Simulation summary

crystal	symmetry	system	method	remark	result
monoclinic sodium nickel cobalt oxide (NaNiCoO₄)	P2/m, no. 10	-	r2SCAN	-	density 4.61 g/cm³; cohesive energy 4.48 eV/atom
rhombohedral As1 K1 S2	R3̄m, no. 166	-	WC	doubtful: it includes the strain energy of another functional's geometry	formation energy -0.60 eV per atom
tetragonal Ge1 Si1 W1	P4/nmm, no. 129	element: Ge	a learned potential, harmonic, on a structure that the potential relaxed and DFT didn't	-	lowest optical phonon at Γ (negative if imaginary) by a learned potential 124 cm⁻¹; highest phonon at Γ without the LO shift by a learned potential 408 cm⁻¹; lowest phonon among the waves that double the cell (negative if imaginary) by a learned potential 77 cm⁻¹; most imaginary phonon (negative, or 0 if there is none) by a learned potential 0 cm⁻¹; top of the phonon spectrum by a learned potential 409 cm⁻¹; mean phonon frequency by a learned potential 223 cm⁻¹
rhombohedral Ge1 Sb2 Se4	R3m, no. 160	2D sheet, 2 monolayers	rev-vdW-DF2	-	cleavage energy 0.39 J/m²